Simulation summary

- Cs₄Ag₃AuI₈ (P1): r2SCAN+rVV10 magnetization M 0.00 μB per atom
- SnGe₂SiO₈ (P2), neutral silicon-on-germanium antisite (site 1 of 2), 24-atom supercell: PBE0 calculated maximum gap around the Fermi energy 4.877 eV, calculated E_LUMO − E_HOMO 4.877 eV